Computed values

- Au12Ag3V (P4/mmm): r²SCAN volume of the unit cell (16 atoms) 277.4 Å³
- CsCl-type ZnY: GGA-PBE unit-cell volume 45.86 Å³, number of formula units Z 1, volume per atom 22.93 Å³
- InAlAg2S2Te2 (C2): PET-MAD-S 1.6 (machine-learned potential) volume of the unit cell 435.2 Å³, number of formula units Z 2
- Mg3B2 (P63/mmc): r²SCAN unit cell volume (Z = 2) 145.0 Å³
- Ac3O4 (P-3m1): r²SCAN cell volume V (Z = 2) 289.5 Å³
- WNiO4 (P21/c): r²SCAN+U unit-cell volume 131.0 Å³, number of formula units Z 2
- HfLuBa2HO5 (P4/mmm): HSEsol cell volume 146.7 Å³, number of formula units Z 1
- AuAgSr2Sb2 (P-6m2): r²SCAN+rVV10 cell volume V 167.1 Å³, number of formula units Z 1
- fluorite-type Ga2Pt (Fm-3m): N12 cell volume V (12 atoms) 207.1 Å³
- K4CsCl5 (Immm): r²SCAN+rVV10 unit-cell volume 653.8 Å³, number of formula units Z 2
- MgGe2 (R-3m): LDA volume of the unit cell (hexagonal axes) 184.5 Å³, number of formula units Z 3, volume per atom 20.50 Å³
- Na7La8NS14 (Cm): r²SCAN cell volume 3016 Å³, number of formula units Z 4, volume per atom 25.13 Å³